DFT results

Calculations on La3Sn2Ga in P-3m1 with PET-MAD-S 1.6 (machine-learned potential) yield a cell volume of 181.5 Å³ and a number of formula units Z of 1.
Calculations on In3 Sb1 Te3 in Cm, no. 8 with r2SCAN+rVV10 yield a cell volume (Z = 2) of 503.6 Å³.
Calculations on Bi3 La1 O4 S2 in C2/m, no. 12 with r2SCAN meta-GGA yield a cell volume (40 atoms) of 731.6 Å³.
With TM, we obtain for Sn1 Ti1 in P6_3/mmc, no. 194 a cell volume of 85.88 Å³ and a number of formula units Z of 2.
Calculations on MgCuPdZn in F-43m with r2SCAN-L yield a cell volume of 231.2 Å³ and a number of atoms in the cell of 16.
With r2SCAN meta-GGA, we obtain for Au1 Ba2 Ca3 Sb3 in P6_3cm, no. 185 a cell volume (18 atoms) of 610.4 Å³.
With PET-OMat-S (machine-learned potential), we obtain for ordered Hg0.5Zn0.5Te in P3m1, no. 156 a cell volume (4 atoms) of 132.5 Å³.
Calculations on Al1 Bi4 Cd4 Ga3 Te4 in R3m, no. 160 with DFT (PBEsol) yield a cell volume (hexagonal axes) of 1571 Å³ and a number of formula units Z of 3.
Calculations on Sc2SnTe4 in C2/m with r2SCANh yield a cell volume (Z = 2) of 452.9 Å³.
With vdW-DF2, we obtain for CsKNa2Te2 in P4mm a cell volume of 240.8 Å³ and a number of formula units Z of 1.
With r2SCAN+D3, we obtain for copper(I) iodide (CuI) in Fm-3m, no. 225 a cell volume of 181.5 Å³ and a number of formula units Z of 4.
With DFT (PBEsol), we obtain for B2 CaCd a cell volume (2 atoms) of 53.71 Å³ and a volume per atom of 26.85 Å³.
With r2SCAN meta-GGA, we obtain for KNaSnF6 in P312 a cell volume (9 atoms) of 155.2 Å³.
With DFT (PBE), we obtain for NbCoAs in Pnma a cell volume of 169.1 Å³, a number of formula units Z of 4 and a volume per atom of 14.09 Å³.
Calculations on Ba1 Pt1 Sr3 in Cmc2_1, no. 36 with r2SCAN+rVV10 yield a cell volume of 933.8 Å³ and a number of atoms in the cell of 20.
With r2SCAN meta-GGA, we obtain for Pd1 Th1 in Pnma, no. 62 a cell volume of 195.3 Å³ and a number of formula units Z of 4.